First-principles data

crystal & space group & theory & remark & result \\
\hline
Ba$_{3}$HfIr$_{2}$O$_{9}$ & P6$_{3}$/mmc & r²SCAN & - & absorption of a small sphere in water (400 to 700 nm) 5.8 μm²/μm³; absorption of a small sphere in water (700 to 1350 nm) 2.8 μm²/μm³ \\
BAs(110) with a Cu(001) overlayer & - & r2SCAN+rVV10 & this method failed its lab check & work of separation 2.13 J/m²; work of adhesion (at most twice the metal's surface energy) 2.13 J/m²; contact angle 87 degrees \\
Na$_{3}$Cd$_{2}$HfO$_{6}$ & C2/m & r²SCAN & - & net moment 0.08 μB per atom \\
MgNi$_{4}$Ga$_{8}$ & I4/mmm & r²SCAN & - & reflectance (450 nm) 54 %; reflectance (550 nm) 54 %; reflectance (633 nm) 59 %; reflectance (650 nm) 60 % \\
AgIn$_{3}$Sn$_{2}$Se$_{8}$ & R3m & HSE & - & theoretical band gap 0.00 eV \\
BaO(100)/KZnF$_{3}$(100) interface & - & r2SCAN+rVV10 & - & work of separation 2.31 J/m²; shortest distance across 1.97 Å; interface dipole -2.10 eV \\
CaBi$_{2}$MnO$_{6}$ & R3 & r2SCAN+U & - & shear modulus 21.4 GPa; Young's modulus 59.8 GPa; Poisson ratio 0.40; density 7.54 g/cm³; hydrostatic bulk modulus 94.6 GPa; universal anisotropy index 14 \\
CrPaS$_{4}$ & C2/c & r²SCAN & - & mean electron mass 3.40 electron masses \\